RbNaY2Cl8 (P2/m, #10) was studied in r²SCAN+rVV10, where its formation energy from the elements equals -2.50 eV atom⁻¹.
GaZr5S8 (C2/m, #12) was studied in r²SCAN, where its intraband plasma frequency equals 1.84 eV, its root mean square (RMS) electron velocity on the Fermi surface equals 2.18 ×10⁵ m/s, its ρ·λ equals 34.5 ×10⁻¹⁶ Ω m², its ω_p,min equals 1.15 eV, its maximum plasma energy ħω_p equals 2.59 eV and its resistivity scaling figure of merit ρλ for the best axis equals 18.5 ×10⁻¹⁶ Ω m².